| compound | space group | case | experiment | method | remark | result |
|---|---|---|---|---|---|---|
| orthorhombic ordered Hf$_{0.75}$Ti$_{0.25}$C | Cmmm | - | - | HSE | - | lowest optical phonon at the zone centre (negative if imaginary) 131.6 cm⁻¹ |
| orthorhombic Ta$_5$NiRu$_6$ | Immm | - | - | r²SCAN | - | absorption of a small sphere in water (400 to 700 nm) 6.9 μm²/μm³; absorption of a small sphere in water (700 to 1350 nm) 2.9 μm²/μm³ |
| 1T-platinum diselenide | - | - | - | r2SCAN + SOC | The undoped crystal's own electrons and holes change the coefficient by 10 μV/K or more up to 10²⁰ per cm³ at 300 K, up to 10²⁰ at 600 K and up to 10²¹ at 900 K, and the second set's often at heavier doping and lower temperature too. Those values, of which some even have their sign reversed, hang on the overlap, and on giving electrons and holes the same relaxation time. r2SCAN can close a real gap. HSE06 gives these bands no gap | undoped Seebeck coefficient with scattering by density of states (300 K) -1 μV/K; undoped Seebeck coefficient with scattering by density of states (600 K) 20 μV/K; undoped Seebeck coefficient with scattering by density of states (900 K) 29 μV/K |
| a-SnO$_2$–Ga$_2$O$_3$–In$_2$O$_3$–ZnO (49.4 mol% SnO$_2$, 16.9 mol% Ga$_2$O$_3$, 13 mol% In$_2$O$_3$, 20.8 mol% ZnO) | - | - | - | r2SCAN+rVV10 | a learned potential made the glass | harmonic heat capacity (500 K) 0.477 J/(g K); harmonic heat capacity (600 K) 0.492 J/(g K) |
| rhombohedral Sc$_7$NBr$_{12}$ | R$\bar{3}$ | - | - | r2SCAN+rVV10 | - | elastic constant (C15) 0.4 GPa |
| P63/mmc Ti2AlC(0001) on R-3m RbSmO2(0001) | - | - | - | r2SCAN+rVV10 | this method failed a lab check: work of separation | work of separation 0.357 J/m² |
| orthorhombic TaNiB$_2$(210) | Pnma | no spin | - | r²SCAN | - | surface energy 2.83 J/m2 |
| hexagonal Cs$_6$PbS$_4$ | P6$_3$mc | - | - | r2SCAN+rVV10 | - | calculated band gap 1.94 eV |
| tetragonal YMgGa$_2$ | P4/mmm | - | - | r²SCAN | - | absorption of a small sphere in water (400 to 700 nm) 13 μm²/μm³; absorption of a small sphere in water (700 to 1350 nm) 4.4 μm²/μm³ |
| CaAl2Si2O8 | P-3c1 | at 300 K | CaAl2Si2O8 (anorthite, P-1): thermal conductivity = 1.69 W/(m K) (293 K) | r²SCAN | - | lattice thermal conductivity 9.4 W/(m K); isotopically pure lattice thermal conductivity 9.5 W/(m K); lattice thermal conductivity in 100 nm grains 6.8 W/(m K); lattice thermal diffusivity 4.6 mm²/s; isochoric heat capacity 2.07 MJ/(m³ K); heat capacity weighted anharmonic linewidth percent of frequency 1.0 |
| triclinic Pr$_5$C$_2$Cl$_9$ | P$\bar{1}$ | - | - | r²SCAN | 4f levels left out | energy above hull 0.0 meV/atom; density 4.45 g/cm³ |
| BN | F-43m | C on N's site next to O on N's site | - | HSE | - | binding energy (positive if they attract) (Fermi level at the valence band's top) -0.17 eV; binding energy (positive if they attract) (Fermi level at mid-gap) 0.85 eV; binding energy (positive if they attract) (Fermi level at the conduction band's bottom) 0.09 eV; binding energy (positive if they attract) (between neutral defects) 5.27 eV |
| tetragonal CaPd$_2$AsP | I4/mmm | - | - | r²SCAN | - | energy of formation -0.82 eV/atom |
| CsCl-type nickel monosilicide | - | - | - | r²SCAN | - | colour CIELAB (L*) 85; colour CIELAB (a*) -2; colour CIELAB (b*) 17; colour CIELAB (C*) 17 |
| orthorhombic RbO$_2$Cl | Cmcm | - | - | r2SCAN+D4 | - | static permittivity 5.4 |
| P$\bar{3}$m1 MgCl$_2$(0001) on a P6$_3$mc MgTe(10$\bar{1}$0) substrate | - | - | - | r2SCAN+rVV10 | - | work of separation 0.124 J/m²; shortest distance across 3.62 Å; interface dipole -0.211 eV |
| Sc3Rh2Si4 | C2/m | - | - | r²SCAN | - | nearest neighbours (Rh–Si) 2.35 Å; nearest neighbours (Sc–Si) 2.73 Å |
| SnZnSe2 | R3m | - | - | rVV10 | - | lowest optical phonon at the zone centre (negative if imaginary) 32.25 cm⁻¹ |
| MoNiRu | P21/m | - | - | r²SCAN | - | elastic constant (C44) 102 GPa; elastic constant (C55) 115 GPa; elastic constant (C66) 89.4 GPa; elastic constant (C15) -10.1 GPa; elastic constant (C25) 12.7 GPa; elastic constant (C35) 1.5 GPa |
| monoclinic CsThS$_2$F | P2$_1$/m | - | - | r2SCAN+rVV10 | - | mean electron mass 1.30 m_e |
| tetragonal BeCaO$_2$ | I$\bar{4}$2d | - | - | revTPSS | - | volume 10.3 Å³/atom |
| monoclinic Pd$_6$Ag$_2$Sn | C2/m | - | - | r²SCAN | elastically unstable | density 11.2 g/cm³ |
| monoclinic LaBiO$_3$ | P2$_1$/c | - | - | HSE | - | calculated band gap 2.93 eV |
| La9Mg5Ni4 | P4/mmm | - | - | r²SCAN | - | interband ε2 (0.5 eV) 94; interband ε2 (0.75 eV) 63; interband ε2 (1 eV) 35; interband ε2 (1.25 eV) 29; interband ε2 (1.5 eV) 23; interband ε2 (2 eV) 17 |